Calculated properties

PBEsol predicts that manganese bismuth oxide (MnBi2O6) (No. 162) (remark: not the ground state) has a magnetic moment per formula unit of 2.67 μB. LDA gives alpha-Ti3AlC2 a magnetic moment per formula unit of 0.00 μB. optB86b-vdW gives 3R-Lu2CCl2 a magnetic moment per formula unit of 0.00 μB. r²SCAN+rVV10 predicts that AgBiCl4 (I41/a) has a magnetic moment per formula unit of 0.00 μB. PBEsol predicts that PdHg2 intermetallic (No. 225) has a magnetic moment per formula unit of 0.00 μB. PBEsol predicts that MnZn11Ga (Cm) (remark: another spin order may be lower) has a magnetic moment per formula unit of 1.69 μB. r2SCAN gives titanium ruthenium carbide (TiRu3C) (No. 221) a magnetic moment per formula unit of 0.00 μB. optB86b-vdW gives Rb2InBrCl2 (No. 129) a magnetic moment per formula unit of 0.00 μB.